Computed values

GeSSe in I2<sub>1</sub>2<sub>1</sub>2<sub>1</sub>, #24; GLLB-SC; average electron effective mass: 0.72 mₑ
AuSbO<sub>4</sub> in Cmmm, #65; r2SCAN+rVV10; hole DOS mass m<sub>dh</sub>: 3.2 mₑ; N<sub>V</sub> (300 K): 1.4e+20 cm⁻³; ΔE(VB1–VB2): 0.08 eV
CuCdAlS3 in Cm; r²SCAN; average electron effective mass: 0.22 mₑ
Co<sub>4</sub>Ni<sub>8</sub>Pt in C2/m, #12; r²SCAN; shear elastic modulus: 87.7 GPa; elastic modulus (E): 232 GPa; negative ratio of transverse to axial strain: 0.32; density ρ: 10.4 g/cc; bulk modulus of elasticity: 217 GPa; universal elastic anisotropy (A<sub>U</sub>): 2.1
rock-salt PbTe in Fm-3m, at 300 K; r2SCAN+rVV10; size of cubic forces relative to harmonic forces in per cent for classical thermal motion: 27; 4ph percentage of the scattering rate of heat-carrying modes: 21; 100 × κ<sub>C</sub>/(κ<sub>P</sub> + κ<sub>C</sub>): 5
CaNi in P6<sub>3</sub>/mmc, #194; r2SCAN+rVV10; imaginary dielectric function ε<sub>2</sub> (interband only) at 3 eV: 8.8; imaginary dielectric function ε<sub>2</sub> (interband only) at 5 eV: 2.7
Ti3TaMoAl in I4/mmm; vdW-DF-C09 (remark: doubtful: it includes the strain energy of another functional's geometry); enthalpy of formation: -0.14 eV/atom
Cs<sub>2</sub>SrSnCl<sub>6</sub> in Fm-3m, #225; HSE; calculated E<sub>g</sub>^dir: 4.39 eV; calculated fundamental gap including spin–orbit effects: 4.30 eV; calculated minimum direct band gap with spin-orbit coupling: 4.30 eV